formula & symmetry & theory & remark & result \\
\hline
Co2CrOsO6 & R-3 & r2SCAN+U & - & maximum local magnetic moment 2.49 μ_B; μ_0M_s 0.68 T; energy advantage of parallel spin alignment over the best alternative arrangement -127 meV per magnetic atom \\
MnV2O5 & Cmcm & r2SCAN+U & - & maximum local magnetic moment 3.94 μ_B; μ_0M_s 0.00 T; energy advantage of parallel spin alignment over the best alternative arrangement -12 meV per magnetic atom \\
CdNiRhO4 & Imma & r2SCAN+U & - & maximum local magnetic moment 1.56 μ_B; μ_0M_s 0.14 T; spin polarization ratio at the Fermi energy (absolute value) 100 %; energy advantage of parallel spin alignment over the best alternative arrangement 40 meV per magnetic atom \\
MnGa3Nb11WO36 & P1 & r²SCAN & the magnetic order is undecided & maximum local magnetic moment 4.05 μ_B \\
Mo7S13 & Pmma & r2SCAN+D4 & - & maximum local magnetic moment 0.43 μ_B; μ_0M_s 0.00 T; spin polarization ratio at the Fermi energy (absolute value) 0.00 %; energy advantage of parallel spin alignment over the best alternative arrangement -25 meV per magnetic atom \\
Fe7(AsO4)6 & P-1 & r2SCAN+U & - & maximum local magnetic moment 3.95 μ_B; μ_0M_s 0.00 T; energy advantage of parallel spin alignment over the best alternative arrangement -22 meV per magnetic atom \\
Cu3VS3 & P1 & r2SCAN+rVV10 & the magnetic order is undecided & maximum local magnetic moment 1.73 μ_B; μ_0M_s 0.10 T; spin polarization ratio at the Fermi energy (absolute value) 47 % \\
Fe2Ni2Ir & P2_1/m & r²SCAN & the magnetic order is undecided & maximum local magnetic moment 3.24 μ_B; μ_0M_s 1.63 T; spin polarization ratio at the Fermi energy (absolute value) 50 %; energy advantage of parallel spin alignment over the best alternative arrangement 1 meV per magnetic atom \\
Sc7Cr8RhTe8O48 & P-1 & r2SCAN+U & - & maximum local magnetic moment 2.41 μ_B; μ_0M_s 0.00 T; energy advantage of parallel spin alignment over the best alternative arrangement -7 meV per magnetic atom \\
TiGeTe3 & R3m & r2SCAN+D4 & the magnetic order is undecided & maximum local magnetic moment 0.10 μ_B; μ_0M_s 0.01 T; spin polarization ratio at the Fermi energy (absolute value) 15 %; energy advantage of parallel spin alignment over the best alternative arrangement 0.0 meV per magnetic atom \\
WCo7 & P-6m2 & r²SCAN & - & maximum local magnetic moment 2.03 μ_B; μ_0M_s 1.15 T; spin polarization ratio at the Fermi energy (absolute value) 50 %; energy advantage of parallel spin alignment over the best alternative arrangement 64 meV per magnetic atom \\
V3(PO4)2 & C2/m & r2SCAN+U & - & maximum local magnetic moment 2.20 μ_B; μ_0M_s 0.00 T; energy advantage of parallel spin alignment over the best alternative arrangement -227 meV per magnetic atom \\
Cr4SiSe8 & F-43m & r²SCAN & - & maximum local magnetic moment 2.90 μ_B; μ_0M_s 0.00 T; energy advantage of parallel spin alignment over the best alternative arrangement -6.7 meV per magnetic atom \\
Cu2PtO4 & C2/m & r2SCAN+U & - & maximum local magnetic moment 0.66 μ_B; μ_0M_s 0.00 T; energy advantage of parallel spin alignment over the best alternative arrangement -101 meV per magnetic atom \\
LiNiNbO4 & P4_322 & r2SCAN+U & the magnetic order is undecided & maximum local magnetic moment 1.70 μ_B; μ_0M_s 0.31 T; energy advantage of parallel spin alignment over the best alternative arrangement 0.0 meV per magnetic atom \\
ZrFeAl4 & Cmcm & r²SCAN & - & maximum local magnetic moment 1.70 μ_B; μ_0M_s 0.00 T; spin polarization ratio at the Fermi energy (absolute value) 0.00 %; energy advantage of parallel spin alignment over the best alternative arrangement -72 meV per magnetic atom \\
Co2NiPt & P4/mmm & r²SCAN & - & maximum local magnetic moment 2.12 μ_B; μ_0M_s 1.24 T; spin polarization ratio at the Fermi energy (absolute value) 56 %; energy advantage of parallel spin alignment over the best alternative arrangement 114 meV per magnetic atom \\
Zr11C8 & P2/m & r²SCAN & the magnetic order is undecided & maximum local magnetic moment 0.08 μ_B; μ_0M_s 0.04 T; spin polarization ratio at the Fermi energy (absolute value) 13 % \\
Cu2SiO4 & P4_2/nnm & r2SCAN+U+rVV10 & - & maximum local magnetic moment 0.69 μ_B; μ_0M_s 0.00 T; energy advantage of parallel spin alignment over the best alternative arrangement -16 meV per magnetic atom \\
infinite-layer NdNiO2 & - & r²SCAN & 4f moments left out & maximum local magnetic moment 0.98 μ_B; μ_0M_s 0.00 T; spin polarization ratio at the Fermi energy (absolute value) 0.00 %; energy advantage of parallel spin alignment over the best alternative arrangement -65 meV per magnetic atom \\
AgGeF6 & P-1 & r2SCAN+rVV10 & - & maximum local magnetic moment 0.62 μ_B; μ_0M_s 0.00 T; energy advantage of parallel spin alignment over the best alternative arrangement -1 meV per magnetic atom \\
BiFe(BO3)2 & R-3 & r2SCAN+U & - & maximum local magnetic moment 4.07 μ_B; μ_0M_s 0.00 T; energy advantage of parallel spin alignment over the best alternative arrangement -9 meV per magnetic atom \\
MnGa2 & P4/mmm & r²SCAN & - & maximum local magnetic moment 2.53 μ_B; μ_0M_s 0.00 T; spin polarization ratio at the Fermi energy (absolute value) 0.00 %; energy advantage of parallel spin alignment over the best alternative arrangement -30 meV per magnetic atom \\
Co3Ga2 & P4/mmm & r²SCAN & the magnetic order is undecided & maximum local magnetic moment 2.19 μ_B; μ_0M_s 0.49 T; spin polarization ratio at the Fermi energy (absolute value) 33 %; energy advantage of parallel spin alignment over the best alternative arrangement 72 meV per magnetic atom \\